When TeO2 (P41212) is measured, the density is 5.9 g/cm³ (paratellurite, single crystal, 293 K) and the cohesive energy is 3.57 eV per atom (heats of formation).
Q: What does PBE give for alpha-tellurium dioxide in P4₁2₁2?
A: The density is 5.55 g/cm³, the energy above competing phases is 10 meV/atom and the cohesive energy is 3.86 eV/atom.

Q: What does PBEsol give for L12 Ag₃In (at a pressure of 5 GPa)?
A: The bulk modulus is 132 GPa.

Task: estimate the PBEsol result for Ag₃Pt in Pm-3m.
Answer: volume 16.1 Å³/atom

Task: estimate the r²SCAN result for Li2CrNbO4 in P63/mmc.
Answer: density 5.08 g/cm³ and cohesive energy 5.57 eV/atom

Q: What does r²SCAN give for LiPt₂Sn in Fm-3m?
A: The density is 13.71 g/cm³, the cohesive energy is 4.66 eV/atom and the states at Fermi level is 0.40 per eV per atom.

Task: estimate the PET-OMAD-S (machine-learned potential) result for SrZnSbF in P4/nmm (remark: without LO-TO splitting).
Answer: highest zone-center phonon 254 cm-1

Q: What does GW (G₀W₀@r2SCAN) give for 2H-molybdenum disulfide?
A: The calculated band gap is 1.42 eV.

Task: estimate the PET-OMAD-S (machine-learned potential) result for L12 Ag₃Mg.
Answer: bulk modulus 89 GPa